Calculated properties

- TlMgAlF6 (space group F-43m): r2SCAN unit-cell volume (36 atoms) 472.7 Å³
- Cd4SnSe5 (space group I4/mmm): LDA unit-cell volume 448.4 Å³, number of formula units Z 2
- tetragonal calcium vanadium manganese phosphide CaVMnP2 (space group I-4m2): rVV10 (remark: doubtful: it relaxed to a cell whose proportions differ from the given one's by over 8%) unit-cell volume 169.9 Å³, number of atoms in the cell 10
- trigonal ordered Ga0.5Al0.5N (space group P3m1): PET-OMat-S+D3(BJ) (machine-learned potential) unit-cell volume (8 atoms) 87.62 Å³
- hexagonal Cd2Cu2SiGe (space group P-6m2): SevenNet-0 (machine-learned potential) (remark: doubtful: it relaxed to a cell whose proportions differ from the given one's by over 8%) unit-cell volume 106.8 Å³, number of formula units Z 1
- monoclinic Mg4AsPN6 (space group Cm): PBEsol unit-cell volume 274.3 Å³, number of formula units Z 2
- tetragonal indium aluminum nitride In2Al5N7 (space group I-4m2): PET-OMat-S (machine-learned potential) unit-cell volume 336.6 Å³, number of formula units Z 2
- VO (space group Cmcm): r2SCAN+U+rVV10 unit-cell volume 158.6 Å³, number of formula units Z 8, volume per atom 9.910 Å³
- trigonal ordered NbS1.5Se0.5 (space group P3m1): GFN1-xTB (tight binding) unit-cell volume (6 atoms) 98.93 Å³, volume per atom 16.49 Å³
- tetragonal intermetallic Ta6WPt (space group I4/mmm): r2SCAN unit-cell volume 276.7 Å³, number of formula units Z 2
- monoclinic silver nickel manganese sulfide Ag2NiMn2S6 (space group C2/m): r2SCAN unit-cell volume 436.3 Å³, number of formula units Z 2
- α-PbO2-type germanium dioxide: PBEsol unit-cell volume 110.8 Å³, number of atoms in the cell 12, volume per atom 9.231 Å³
- tetragonal zirconium iron silicide Zr4Fe4Si7 (space group I4/mmm): r2SCAN unit-cell volume (60 atoms) 860.4 Å³
- SrNa2SiSSe3 (space group Cm): HSE06 unit-cell volume 396.6 Å³, number of atoms in the cell 16, volume per atom 24.79 Å³
- Y2Si3N4O3 melilite: SevenNet-0 (machine-learned potential) unit-cell volume (24 atoms) 289.9 Å³, volume per atom 12.08 Å³
- monoclinic ordered HfS1.4Se0.6 (space group Cm): r2SCAN+D3(BJ) unit-cell volume (30 atoms) 698.7 Å³
- Si5C3Ge2 (space group R3m): CHGNet 0.3.0 (machine-learned potential) (remark: doubtful: it relaxed to a cell whose proportions differ from the given one's by over 8%) unit-cell volume (hexagonal axes) 408.1 Å³, number of formula units Z 3
- tetragonal intermetallic TmAu2 (space group I4/mmm): r2SCAN unit-cell volume 120.0 Å³, number of atoms in the cell 6
- BaAu2GeS4 (space group C2221): r2SCAN unit-cell volume (Z = 4) 798.4 Å³, volume per atom 24.95 Å³
- monoclinic magnesium zinc oxide Mg3Zn2O5 (space group C2/m): r2SCAN unit-cell volume 189.4 Å³, number of formula units Z 2
- tetragonal Sc4BiSb3S4 (space group I4mm): PBEsol unit-cell volume (24 atoms) 529.5 Å³
- tetragonal intermetallic Ta2WMo (space group P4/mmm): r2SCAN unit-cell volume 66.81 Å³, number of formula units Z 1, volume per atom 16.70 Å³
- orthorhombic yttrium iridium telluride Y7Ir5Te8 (space group Amm2): r2SCAN+rVV10 unit-cell volume 1059 Å³, number of atoms in the cell 40
- trigonal silicon diselenide (SiSe2) (space group P-3m1): r2SCAN+D3(BJ) unit-cell volume (Z = 1) 64.20 Å³